hexagonal La2O2S (P-3m1) by BLYP => unit cell volume 104.0 Å³, number of atoms in the cell 5
tetragonal intermetallic MgHfPd4Zn2 (P4/mmm) by r²SCAN => unit cell volume 123.1 Å³, number of formula units Z 1, volume per atom 15.39 Å³
cubic intermetallic PtNi7 (Fm-3m) by EAM (force field) => unit cell volume (32 atoms) 355.0 Å³, volume per atom 11.09 Å³
orthorhombic silver magnesium gallium selenide AgMg2GaSe4 (Pmn21) by r²SCAN => unit cell volume 409.6 Å³, number of atoms in the cell 16
monoclinic magnesium zinc cadmium telluride MgZn2CdTe4 (Pm) by r²SCAN => unit cell volume 251.8 Å³, number of atoms in the cell 8
tetragonal intermetallic Ti2NbNi (P4/mmm) by r²SCAN => unit cell volume 61.27 Å³, number of formula units Z 1
orthorhombic intermetallic Zr2AuIn (Pmmm) by r²SCAN => unit cell volume (4 atoms) 83.08 Å³
tetragonal intermetallic TiTaAl2 (P4/mmm) by r²SCAN => unit cell volume (Z = 1) 65.31 Å³
orthorhombic silver copper selenide AgCuSe (Cmme) by HSE => unit cell volume (Z = 4) 292.8 Å³
orthorhombic barium copper fluoride BaCuF4 (Cmc21) by r²SCAN => unit cell volume 344.9 Å³, number of formula units Z 4
orthorhombic NaAl(CO3)(OH)2 (Imma) by r²SCAN+rVV10 => unit cell volume (Z = 4) 383.6 Å³
Si4C3Ge (P-43m) by MACE-MPA-0 (machine-learned potential) => unit cell volume (Z = 1) 102.4 Å³
monoclinic bismuth telluride BiTe2 (C2/m) by BEEF-vdW => unit cell volume (12 atoms) 464.4 Å³, volume per atom 38.70 Å³
monoclinic GaAl3P2Sb2 (Cm) by r²SCAN => unit cell volume 393.9 Å³, number of atoms in the cell 16
PuSe (Pm-3m) by HSE => unit cell volume 47.26 Å³, number of formula units Z 1
orthorhombic terbium iron nitride Tb3Fe2N5 (Immm) by r²SCAN => unit cell volume (Z = 2) 247.2 Å³
Y2ScAlN4 (R-3m) by r²SCAN => unit cell volume (hexagonal axes, 24 atoms) 293.2 Å³, volume per atom 12.22 Å³
tetragonal intermetallic MnSn2 (I4/mcm) by r²SCAN => unit cell volume (12 atoms) 259.6 Å³, volume per atom 21.63 Å³
tetragonal lanthanum scandium germanide LaScGe (I4/mmm) by r²SCAN+rVV10 => unit cell volume 309.1 Å³, number of formula units Z 4
trigonal CdBeSeTe (P3m1) by PET-OMAD-S (machine-learned potential) => unit cell volume (4 atoms) 99.74 Å³, volume per atom 24.94 Å³
rhombohedral In4Al3Sb2As5 (R3m) by r²SCAN => unit cell volume (hexagonal axes, 42 atoms) 1170 Å³
rhombohedral cerium platinum aluminum germanide CePtAl4Ge2 (R-3m) by r²SCAN => unit cell volume (hexagonal axes) 485.3 Å³, number of formula units Z 3
hexagonal intermetallic Na2CdSn (P63/mmc) by r²SCAN+rVV10 => unit cell volume (8 atoms) 213.5 Å³
orthorhombic calcium thorium sulfide Ca2ThS4 (Cmmm) by r²SCAN+D3(BJ)-ATM => unit cell volume (Z = 2) 378.2 Å³